First-principles data

O<sub>14</sub>P<sub>4</sub>RbRu<sub>2</sub> [P-1, triclinic] by r2SCAN → electron effective mass at 4° from [11−1] 3.3 mₑ, electron effective mass at 18° from [1−1−1] 30 mₑ
pseudobrookite-type Ga<sub>2</sub>O<sub>5</sub>Ti, hole-type charge carriers by HSE06 with spin–orbit coupling → thermopower at 300 K for a doping level of 1e+18 cm⁻³ 650 μV/K, thermopower at 300 K for a doping level of 1e+19 cm⁻³ 452 μV/K, thermopower at 300 K for a doping level of 1e+20 cm⁻³ 257 μV/K, thermopower at 300 K for a doping level of 1e+21 cm⁻³ 92 μV/K
ZnWO<sub>4</sub> (zinc tungsten oxide) [C2/c, monoclinic], at a temperature of 300 K by r2SCAN+rVV10 → median v<sub>g</sub> (heat carriers, highest-κ direction) 2.3 km s⁻¹, median phonon lifetime (heat-carrying modes, κ<sub>max</sub> direction) 11 ps
Ti<sub>6</sub>Ga<sub>2</sub>N (titanium gallium nitride) [I4/mmm, tetragonal] by BLYP → near-Fermi-level density of states (DOS, window half-width ≈ 0.2 eV) 1.240 states/eV per atom